DFT-r2SCAN run on SrNi4Si [Pmma] finished: cell volume V (Z = 2) = 170.0 Å³, volume per atom = 14.17 Å³
DFT-r2SCAN run on SnS [P213] finished: conventional cell volume = 221.0 Å³, number of formula units Z = 4
PET-OMat-S (machine-learned potential) run on Zr4NbGa3 [I4/mcm] finished: cell volume V (Z = 4) = 622.4 Å³, volume per atom = 19.45 Å³
DFT (LDA) run on CaMg2AsBi [P3m1] finished: cell volume V (Z = 1) = 127.4 Å³, volume per atom = 25.48 Å³
BLYP run on PdAu [R-3m] finished: cell volume V (hexagonal axes, 6 atoms) = 106.4 Å³
vdW-DF2 run on KYbW2O8 [C2/c] finished: unit cell volume (Z = 4) = 673.0 Å³
PET-OMat-S (machine-learned potential) run on Ba3Cr2S6 [I4/mmm] finished: volume of the conventional unit cell (22 atoms) = 562.4 Å³
DFT-r2SCAN run on RbHgBi [P63/mmc] finished: cell volume V (Z = 2) = 239.5 Å³
PBE+D3(BJ) run on SnSSe [C2/m] finished: unit cell volume (12 atoms) = 290.6 Å³
DFT-r2SCAN run on In2W3O12 [Pbcn] finished: cell volume = 1274 Å³, number of formula units Z = 4
PET-OMat-S (machine-learned potential) run on Cr2IrRh [P4/mmm] finished: conventional cell volume = 51.96 Å³, number of formula units Z = 1, volume per atom = 12.99 Å³
r²SCAN+U run on LiFePO4 [Pnma] finished: unit-cell volume (28 atoms) = 290.6 Å³, volume per atom = 10.38 Å³
DFT-r2SCAN run on Na2PdS2 [Immm] finished: unit cell volume (Z = 2) = 197.0 Å³
DFT-HSE06 run on BaSr2Zn3O6 [C2] finished: cell volume (24 atoms) = 378.6 Å³
DFT-r2SCAN run on Mn5Pd10In4Sb [R-3m] finished: unit cell volume (hexagonal axes, Z = 3) = 976.8 Å³
DFT-PBE run on NdCuSi [P63/mmc] finished: cell volume V (Z = 2) = 122.5 Å³
HISS run on Pb2HgSnSe4 [P2/m] finished: conventional cell volume = 216.2 Å³, number of formula units Z = 1, volume per atom = 27.02 Å³
HISS run on YScCS [P-6m2] finished: cell volume (Z = 2) = 136.7 Å³
DFT-HSE06 run on BaSr3In4N4 [I4mm] finished: cell volume = 518.9 Å³, number of formula units Z = 2
MACE-MPA-0 (machine-learned potential) run on Y3Ni3Sn [Cmcm] finished: volume of the unit cell (28 atoms) = 570.6 Å³
vdW-DF run on BiBr2I [C2/m] finished: volume of the unit cell (Z = 4) = 685.1 Å³
DFT-r2SCAN run on Pb8Zn(BO3)6 [R-3] finished: unit cell volume (hexagonal axes) = 1453 Å³, number of atoms in the cell = 99
DFT-PBE run on BaZnF2Cl2 [R-3m] finished: unit cell volume (hexagonal axes, 18 atoms) = 452.4 Å³
vdW-DF3-opt1 run on Ag6Cu [R-3] finished: conventional cell volume (hexagonal axes, 21 atoms) = 340.3 Å³